2H-tantalum disulfide
functional: r2SCAN+rVV10
N(E) within ~0.4 eV of E_F: 0.611 states/eV per atom